AlFe3NbSc in R3m by r²SCAN → magnetic moment 0.00 μB/formula unit
C12H8Br2CoN4 in P-1 by r²SCAN+rVV10 → net moment 0.00 μB/formula unit
IrLaCl in P-3m1 by r²SCAN+rVV10 → total spin moment 0.00 μB/formula unit
InRh2Ru in Fm-3m by GGA-PBEsol (remark: another spin order may be lower) → net magnetic moment 2.90 μB/formula unit
YCu2O4 in C2/c by HSE → total spin moment per formula unit 0.00 μB
BiCuTe2 in P3m1 by r²SCANh → net magnetic moment 0.00 μB per formula unit
PNCl2 in Pna21 by rev-vdW-DF2 → total magnetic moment 0.00 μB/formula unit
Ba4IrO6 in R-3c by HLE17 (remark: other calculations of this phase find no net moment) → net moment 1.00 μB/formula unit
Pt2B in P63/mmc by optB88-vdW → magnetic moment per formula unit 0.00 μB
SrPrCuSe3 in Pnma by r²SCAN+rVV10 (remark: 4f moments left out) → total spin moment per formula unit 0.00 μB
WB2Se3S in P3m1 by rev-vdW-DF2 → net magnetic moment 0.00 μB/formula unit
Tl2SnS3 in Cmcm by r²SCAN → total magnetization 0.00 μB per formula unit
BiY2Te3 in P-4m2 by r²SCAN+rVV10 → total spin moment 0.00 μB per formula unit
PaH2 in Fm-3m by GGA-PBEsol → magnetic moment per formula unit 0.92 μB
Sc3MgN4 in Pm-3m by r²SCAN → magnetic moment per formula unit 0.6 μB
Pb3Mg2Nb4O18 in P21 by r²SCAN → total magnetization 0.00 μB per formula unit